First-principles data

Task: estimate the DFT (PBEsol) result for TlRbS5 [Cm, monoclinic].
Answer: unit cell volume (14 atoms) 376.3 Å³